Simulation summary

Within r2SCAN+rVV10 shifted to the HSE06 gap, C$_{38}$H$_{32}$O$_{4}$Si$_{4}$ (P$\bar{1}$) is found to have a RI (long-wavelength limit) of 1.82, an electronic dielectric constant of 3.29, a refractive index n (λ = 589 nm) of 1.88, a static electronic birefringence of 0.331, a refractive-index anisotropy at 589 nm of 0.404 and an Abbe number of 17.